{"compound": "hexagonal Li6AsBi", "space_group": "P-6m2", "method": "DFT-r2SCAN", "volume of the unit cell (8 atoms) [Å³]": 149.6}
{"compound": "Ta2SiC", "space_group": "P4/mmm", "method": "DFT-PBE", "unit cell volume (Z = 1) [Å³]": 56.59}